Computed values

Ta3Ge [Pm-3m] / r²SCAN / unit-cell volume: 68.60 Å³ / number of atoms in the cell: 4
NiRuLa [Imma] / PET-OMat-S (machine-learned potential) / unit cell volume (Z = 4): 213.3 Å³
AcPO4 [Cmcm] / r²SCAN / unit-cell volume (Z = 4): 363.6 Å³
ordered CdTe0.75S0.25 [P-43m] / PET-OMAD-S (machine-learned potential) / unit cell volume (8 atoms): 253.3 Å³
sudovikovite (PtSe2) / vdW-DF-C09 / unit-cell volume (3 atoms): 60.96 Å³
Al8Ni2Rh4RuIr [Imm2] / GGA-PBEsol / cell volume (32 atoms): 412.1 Å³
vacancy-ordered double perovskite Rb2TeCl6 [Fm-3m] / PET-OMAD-S (machine-learned potential) / unit-cell volume (Z = 4): 1066 Å³
MoVTe4 [Cm] / r2SCAN+rVV10 / conventional cell volume (12 atoms): 299.2 Å³
Ba3SrNi2As2O12 [P-4m2] / GGA-PBEsol / unit cell volume (20 atoms): 236.0 Å³
ordered Mg0.25Hg0.75O [Pm] / SevenNet-0+D3(BJ) (machine-learned potential) / volume of the unit cell (8 atoms): 130.3 Å³
HfScSb [P4/nmm] / r²SCAN / cell volume: 137.0 Å³ / number of atoms in the cell: 6
InGa2AlSb4 [C2/m] / MACE-MPA-0 (machine-learned potential) / conventional cell volume: 404.9 Å³ / number of formula units Z: 2
ordered Cs0.5Rb0.5NiCl3 [P-6m2] / GGA-PBE / volume of the unit cell: 272.5 Å³ / number of atoms in the cell: 10 / volume per atom: 27.25 Å³
Na2BiSbS4 [P2/m] / r²SCAN / volume of the conventional unit cell: 187.0 Å³ / number of formula units Z: 1
PtMo3 [P2/m] / EAM (force field) (remark: doubtful: it relaxed to a cell whose proportions differ from the given one's by over 8%) / unit cell volume (4 atoms): 62.75 Å³
ordered Ba0.5Sr0.5Sn3 [Fm-3m] / r²SCAN / unit cell volume: 945.6 Å³ / number of atoms in the cell: 32
Ni4CoMn [Pmm2] / BEEF-vdW / volume of the conventional unit cell: 68.71 Å³ / number of atoms in the cell: 6
GaLiGeO4 [R-3] / r²SCAN / conventional cell volume (hexagonal axes, 126 atoms): 1565 Å³ / volume per atom: 12.42 Å³
LuAcS3 [Cmcm] / MACE-MPA-0 (machine-learned potential) / unit cell volume (Z = 4): 492.8 Å³ / volume per atom: 24.64 Å³
ordered Hf0.5Zr0.5Ag4 [C2/m] / PET-OMAD-S (machine-learned potential) / volume of the conventional unit cell: 349.1 Å³ / number of atoms in the cell: 20
Fe3Ge [Fm-3m] / r²SCAN / unit cell volume: 190.4 Å³ / number of atoms in the cell: 16 / volume per atom: 11.90 Å³
NbSe [P-6m2] / rVV10 / cell volume (Z = 1): 37.64 Å³
SbSe2 [P-1] / rev-vdW-DF2 / cell volume (Z = 2): 170.2 Å³
omega-Ti / GGA-PBE / unit cell volume: 51.46 Å³ / number of atoms in the cell: 3
ordered Ga0.5Al0.5As [P3m1] / PET-OMat-S+D3(BJ) (machine-learned potential) / volume of the unit cell (12 atoms): 274.2 Å³
AgSnF6 [P-1] / HSE / volume of the unit cell: 135.5 Å³ / number of atoms in the cell: 8 / volume per atom: 16.94 Å³
Ge2Sb2Te5 [Cm] / DFT-LDA / cell volume V (18 atoms): 528.2 Å³
AgPd2Re2 [P-3m1] / BEEF-vdW / cell volume V (Z = 1): 78.85 Å³ / volume per atom: 15.77 Å³
Mn2YS4 [P-1] / r²SCAN / unit cell volume: 607.9 Å³ / number of atoms in the cell: 28 / volume per atom: 21.71 Å³
AlB2-type HfB2 [P6/mmm] / SCAN / volume of the unit cell: 29.22 Å³ / number of formula units Z: 1
Ta2Zn3O8 [Cmce] / r2SCAN+D3(BJ)-ATM / volume of the unit cell: 624.9 Å³ / number of formula units Z: 4
Hg2MgSe3 [C2] / MACE-MPA-0 (machine-learned potential) (remark: doubtful: it relaxed to a cell whose proportions differ from the given one's by over 8%) / unit-cell volume: 342.5 Å³ / number of formula units Z: 2 / volume per atom: 28.54 Å³